DFT results

Within r2SCAN, La<sub>5</sub>Co<sub>2</sub>Sn [I4/mcm, No. 140] is found to have an energy above the ground-state hull of 73 meV/atom, an atomization energy per atom of 4.30 eV atom⁻¹, a total DOS at the Fermi energy of 0.64 per eV per atom, an unenhanced Sommerfeld coefficient γ of 12.00 mJ/(mol K²), a crystal density of 6.81 g cm⁻³ and a ΔH<sub>f</sub> (incl. SOC) of -0.257 eV atom⁻¹.